Simulation summary

the RPA on formation and cohesion (on r2SCAN's orbitals) gives rhombohedral Hf2NbFe8Al (space group R3m, No. 160) a RPA atomization energy per atom of 4.96 eV/atom and an E_f (RPA) of -0.238 eV/atom. DFT-r2SCAN gives tetragonal Ti10AuSb5 (space group I422, No. 97) an average net Bader charge per Ti atom of 0.99 e, an average net Bader charge per Au atom of -1.96 e and an average net Bader charge per Sb atom of -1.60 e. r2SCAN+U+rVV10 gives monoclinic K2WCl6 (space group C2/m, No. 12) a Bader volume averaged over K sites of 21.4 Å^3, a Bader volume averaged over W sites of 12.8 Å^3 and a Bader volume averaged over Cl sites of 29.9 Å^3. DFT-r2SCAN gives the 121Sb Mössbauer spectrum of monoclinic Li2Al2CrSbO8 (space group Cm, No. 8) a ⟨δ⟩ relative to InSb of 7.70 mm/s.